With DFT (r2SCAN), we obtain for CuAu-ordered copper indium sulfide (under biaxial strain of -1% in the (001) plane) a lowest zone-center optical phonon frequency (negative if imaginary) of 66.12 cm^-1.

With DFT (PBEsol), we obtain for K3Na6As2P (#71) (under biaxial strain of +1.5% in the (010) plane) a lowest zone-center optical phonon frequency (negative if imaginary) of 39.57 cm^-1.

Calculations on MoIr (Cmmm) with DFT (PBEsol) yield a lowest zone-center optical phonon frequency (negative if imaginary) of -87.82 cm^-1.

Calculations on InGa2Al3P6 (#115) with DFT (PBEsol) yield a lowest zone-center optical phonon frequency (negative if imaginary) of 59.37 cm^-1, an average ε∞ of 9.519, an isotropic average of the lattice thermal conductivity tensor at 300 K of 28.29 W m⁻¹ K⁻¹, a lattice thermal conductivity perpendicular to the c axis at 300 K of 33.32 W m⁻¹ K⁻¹, a c-axis lattice thermal conductivity at 300 K of 18.23 W m⁻¹ K⁻¹ and a directionally averaged lattice thermal conductivity at 300 K without isotope scattering of 28.64 W m⁻¹ K⁻¹.

With PET-OMat-S (machine-learned potential), we obtain for Nb2Mo4RhPt (#47) a lowest zone-center optical phonon frequency (negative if imaginary) of 84.56 cm^-1.

Calculations on FeN4 (P-1) (-2% biaxial strain in the (001) plane) with DFT (r2SCAN) yield a lowest zone-center optical phonon frequency (negative if imaginary) of 334.5 cm^-1.

Calculations on RaAuSeF (P4/nmm) with PET-MAD-S 1.6 (machine-learned potential) yield a lowest zone-center optical phonon frequency (negative if imaginary) of -54.00 cm^-1.

With hybrid DFT (HSE06), we obtain for ordered Zr0.5Ti0.5C (#59) a lowest zone-center optical phonon frequency (negative if imaginary) of 195.2 cm^-1.

Calculations on H2GaBr5 (#1) with HSE06+D3(BJ) yield a lowest zone-center optical phonon frequency (negative if imaginary) of 33.82 cm^-1.

Calculations on Hf2SnSe6 (P-3m1) (+1% biaxial strain in the (0001) plane) with PET-MAD-S 1.6+D3(BJ) (machine-learned potential) yield a lowest zone-center optical phonon frequency (negative if imaginary) of 17.39 cm^-1.

With r2SCAN+D3(BJ), we obtain for BSF (R3m) a lowest zone-center optical phonon frequency (negative if imaginary) of 250.3 cm^-1, a c-axis lattice thermal conductivity at 300 K of 2.586 W m⁻¹ K⁻¹ and a directionally averaged lattice thermal conductivity at 300 K without isotope scattering of 24.48 W m⁻¹ K⁻¹.

Measurements on unstrained LaNbO4 (fergusonite, C2/c) find a refractive index of 2.187 (single crystal, greatest principal value). With DFT (PBEsol), we obtain for fergusonite lanthanum niobate (uniaxial [001] strain of -0.8%) a lowest zone-center optical phonon frequency (negative if imaginary) of 111.0 cm^-1, an average ε∞ of 4.941 and a mean long-wavelength refractive index of 2.223.